Computed values

Compound  Symmetry  System  Functional  Result
Ti12Nb6Ir  R-3, rhombohedral  -  DFT (r2SCAN)  theoretical band gap with SOC 0.00 eV
VO2  P-1  -  r2SCAN+U  magnetization 0.35 T
L12 Zr3Al  -  -  vdW-DF-cx  B_0 106 GPa
perovskite NaOsO3  -  (100) surface plane, 5.4 Å film  MACE-MPA-0 (machine-learned potential)  surface energy 0.93 J/m^2